First-principles data

With r²SCAN with HSE06 band edges, we obtain for cadmium on the sodium site in Suzuki phase CdCl8Na6 an emission width at 300 K (hole capture at charge 0) of 0.69 eV.